DFT results

[DFT-r2SCAN] Sc-V-Cu-Zn compound ScVCu4Zn2 in P4/mmm, No. 123: ΔE_hull = 71 meV atom⁻¹, cohesive energy = 3.53 eV per atom, density of states at the Fermi level = 0.29 per eV per atom, unenhanced Sommerfeld coefficient γ = 5.52 mJ/(mol K²), mass per unit volume = 7.41 g/cc
[DFT-r2SCAN] YCr2SiC in Cmcm, No. 63: ΔE_hull = 1 meV atom⁻¹, cohesive energy = 5.10 eV per atom, density of states at the Fermi level = 0.41 per eV per atom, unenhanced Sommerfeld coefficient γ = 4.85 mJ/(mol K²), mass per unit volume = 5.21 g/cc
[DFT-r2SCAN] Ca-La-Zn compound CaLa2Zn in P4mm, No. 99: ΔE_hull = 59 meV atom⁻¹, cohesive energy = 2.98 eV per atom, density of states at the Fermi level = 1.02 per eV per atom, unenhanced Sommerfeld coefficient γ = 9.64 mJ/(mol K²), mass per unit volume = 4.91 g/cc
[DFT-r2SCAN] NbNi12Ge3 (niobium nickel germanide) in P4/mmm, No. 123: ΔE_hull = 5 meV atom⁻¹, cohesive energy = 4.87 eV per atom, density of states at the Fermi level = 0.22 per eV per atom, unenhanced Sommerfeld coefficient γ = 8.5 mJ/(mol K²), mass per unit volume = 9.33 g/cc
[DFT-r2SCAN] Sc-Fe-Ir compound Sc4FeIr3 in I4/mmm, No. 139: ΔE_hull = 48 meV atom⁻¹, cohesive energy = 6.11 eV per atom, density of states at the Fermi level = 0.24 per eV per atom, unenhanced Sommerfeld coefficient γ = 4.56 mJ/(mol K²), mass per unit volume = 10.16 g/cc, E_form (SOC) = -0.833 eV per atom
[DFT-r2SCAN] Sc3Hf2NbN6 (scandium hafnium niobium nitride) in C2/m, No. 12: ΔE_hull = 48 meV atom⁻¹, cohesive energy = 6.98 eV per atom, density of states at the Fermi level = 0.32 per eV per atom, unenhanced Sommerfeld coefficient γ = 9.0 mJ/(mol K²), mass per unit volume = 8.20 g/cc, E_form (SOC) = -1.983 eV per atom
[DFT-r2SCAN] Y-Ni-Al compound Y10NiAl3 in P63/mmc, No. 194: ΔE_hull = 4 meV atom⁻¹, cohesive energy = 4.33 eV per atom, density of states at the Fermi level = 0.71 per eV per atom, unenhanced Sommerfeld coefficient γ = 23.5 mJ/(mol K²), mass per unit volume = 4.44 g/cc
[DFT-r2SCAN] La-Cu-Ga compound La4CuGa in P21/m, No. 11: ΔE_hull = 45 meV atom⁻¹, cohesive energy = 4.01 eV per atom, density of states at the Fermi level = 0.89 per eV per atom, unenhanced Sommerfeld coefficient γ = 12.60 mJ/(mol K²), mass per unit volume = 6.62 g/cc
[DFT-r2SCAN] Ti-Ni-Pd compound Ti4Ni15Pd in P4/mmm, No. 123: ΔE_hull = 44 meV atom⁻¹, cohesive energy = 4.97 eV per atom, density of states at the Fermi level = 0.54 per eV per atom, unenhanced Sommerfeld coefficient γ = 25.6 mJ/(mol K²), mass per unit volume = 8.54 g/cc
[DFT-r2SCAN] Au-Al-Sn compound Au6Al2Sn in C2/m, No. 12: ΔE_hull = 53 meV atom⁻¹, cohesive energy = 3.64 eV per atom, density of states at the Fermi level = 0.30 per eV per atom, unenhanced Sommerfeld coefficient γ = 6.30 mJ/(mol K²), mass per unit volume = 13.19 g/cc, E_form (SOC) = -0.206 eV per atom
[DFT-r2SCAN] Sc-Pd-Ga compound ScPd5Ga in P4/mmm, No. 123: ΔE_hull = 47 meV atom⁻¹, cohesive energy = 4.63 eV per atom, density of states at the Fermi level = 0.37 per eV per atom, unenhanced Sommerfeld coefficient γ = 6.16 mJ/(mol K²), mass per unit volume = 9.59 g/cc
[DFT-r2SCAN] Ba-Cu-Al compound Ba4Cu3Al in Pmm2, No. 25: ΔE_hull = 101 meV atom⁻¹, cohesive energy = 2.95 eV per atom, density of states at the Fermi level = 0.91 per eV per atom, unenhanced Sommerfeld coefficient γ = 17.28 mJ/(mol K²), mass per unit volume = 4.82 g/cc
[DFT-r2SCAN] Ca6Zn2O in P21/c: ΔE_hull = 64 meV atom⁻¹, cohesive energy = 2.80 eV per atom, density of states at the Fermi level = 0.67 per eV per atom, unenhanced Sommerfeld coefficient γ = 14.13 mJ/(mol K²), mass per unit volume = 2.61 g/cc
[DFT-r2SCAN] B2 TmZn: ΔE_hull = 0.0 meV atom⁻¹, density of states at the Fermi level = 0.74 per eV per atom, unenhanced Sommerfeld coefficient γ = 3.48 mJ/(mol K²), mass per unit volume = 9.15 g/cc
[DFT-r2SCAN] La2Zn3Ge6 (lanthanum zinc germanide) in Cmcm, No. 63: ΔE_hull = 0.0 meV atom⁻¹, cohesive energy = 3.72 eV per atom, density of states at the Fermi level = 0.23 per eV per atom, unenhanced Sommerfeld coefficient γ = 5.9 mJ/(mol K²), mass per unit volume = 6.73 g/cc
[DFT-r2SCAN] GaHf3N2 in P63/mmc: ΔE_hull = 52 meV atom⁻¹, cohesive energy = 6.68 eV per atom, density of states at the Fermi level = 0.36 per eV per atom, unenhanced Sommerfeld coefficient γ = 5.10 mJ/(mol K²), mass per unit volume = 12.44 g/cc, E_form (SOC) = -1.425 eV per atom